Calculated properties

MACE-MPA-0 (machine-learned potential) run on Li2TaNbN4 [C2/m] finished: conventional cell volume = 170.5 Å³, number of formula units Z = 2